According to HISS, Cu$_{4}$Hg$_{2}$SiGeS$_{8}$ (Pm, #6) has a unit cell volume of 314.1 Å³ and a number of atoms in the cell of 16.

According to HSE06 hybrid DFT, Ru$_{3}$Ga$_{2}$B$_{2}$ (Cmmm, #65) has a volume of the conventional unit cell of 156.8 Å³ and a number of formula units Z of 2.

At the rev-vdW-DF2 level, CdIn2GeAs4 (I-4) shows a cell volume V of 437.8 Å³ and a number of atoms in the cell of 16.

According to r2SCAN meta-GGA, Lu$_{5}$Cu$_{4}$Zr$_{10}$N$_{20}$ (C2/m, #12) has a cell volume V of 1058 Å³, a number of formula units Z of 2 and a volume per atom of 13.56 Å³.